First-principles data

Compound & Method & Remark & Result \\
\hline
monoclinic Al$_2$O$_3$(100) on orthorhombic MgB$_4$(001) & r2SCAN+rVV10 & - & work per unit area to separate the interface into two free surfaces 0.882 J m⁻²; shortest interfacial contact distance 1.66 Å; potential step due to the interface dipole -1.92 eV \\
pyrochlore La$_2$Zr$_2$O$_7$(110) on antifluorite Mg$_2$Si(110) & r2SCAN+rVV10 & - & work per unit area to separate the interface into two free surfaces 0.83 J m⁻²; shortest interfacial contact distance 1.95 Å; potential step due to the interface dipole -1.17 eV \\
Au(001) in contact with YF$_3$(001) & r2SCAN+rVV10 & this method failed a lab check: a work of adhesion's change between two substrates & reversible work per unit area to separate the interface into two free surfaces 0.570 J m⁻²; adhesion work (no more than twice the surface energy of the metal) 0.568 J m⁻²; θ$_c$ 126 degrees \\
monoclinic NbAs$_2$(001) on fcc Au(110), lattice match 2 & r2SCAN+rVV10 & - & work per unit area to separate the interface into two free surfaces 2.35 J m⁻²; shortest interfacial contact distance 2.60 Å; contact potential V$_c$ -1.05 eV \\
Pnnm PtO2(100) on Fd-3m Si(110), fit 2 & r2SCAN+rVV10 & - & work per unit area to separate the interface into two free surfaces 4.41 J m⁻²; shortest interfacial contact distance 1.63 Å; potential step due to the interface dipole 1.88 eV \\
bcc Cs(110) on fcc Au(111), lattice match 3 & r2SCAN+rVV10 & - & work per unit area to separate the interface into two free surfaces 1.14 J m⁻²; shortest interfacial contact distance 3.31 Å; contact potential V$_c$ -3.10 eV \\
Fm-3m Au(111) on Cmcm NbB(001) & r2SCAN+rVV10 & - & work per unit area to separate the interface into two free surfaces 2.91 J m⁻²; shortest interfacial contact distance 2.21 Å; contact potential V$_c$ 1.74 eV \\
Au(001) in contact with PbF$_2$(111) & r2SCAN+rVV10 & this method failed a lab check: a work of adhesion's change between two substrates & reversible work per unit area to separate the interface into two free surfaces 0.600 J m⁻²; adhesion work (no more than twice the surface energy of the metal) 0.595 J m⁻²; θ$_c$ 125 degrees \\